{"compound": "Fm-3m Ag(111) on R3m MoS2(0001)", "method": "r²SCAN+rVV10", "remark": "this method failed a lab check: work of separation", "work of separation [J/m²]": 0.730}
{"compound": "hexagonal ZrNi₃(101̄0) grown on monoclinic HfO₂(101̄)", "method": "r²SCAN+rVV10", "remark": "this method failed a lab check: work of separation", "work of separation [J/m²]": 2.36}
{"compound": "rhombohedral RbErO₂(0001) grown on cubic ZnRh₂O₄(111)", "method": "r²SCAN+rVV10", "work of separation [J/m²]": 1.37, "shortest distance across [Å]": 1.86, "interface dipole [eV]": -3.33}
{"compound": "tetragonal ZrSiO₄(100) grown on rhombohedral Al₄C₃(0001)", "method": "r²SCAN+rVV10", "work of separation [J/m²]": 0.906, "shortest distance across [Å]": 1.91, "interface dipole [eV]": -0.380}